Simulation summary

compound, symmetry, functional, energy above hull [meV/atom], cohesive energy [eV/atom], states at Fermi level [per eV per atom], unenhanced Sommerfeld coefficient [mJ/(mol K²)], density [g/cm³]
Y2Ru3Si, P63/mmc, DFT (r2SCAN), 81, 5.82, 0.62, 8.76, 8.09